Computed values

With Ziman's formula (on r²SCAN's electron-phonon coupling, with PBEsol's spin-orbit correction), we obtain for OSb3Zr5 in P63/mcm a rise of the phonon-limited resistivity with temperature at 300 K in r2SCAN, with any correction for spin-orbit coupling of 0.357 % per K.